Simulation summary

Calculations on PbU2Se5 (P21/c) with r2SCAN+rVV10 yield a unit cell volume (32 atoms) of 829.8 Å³.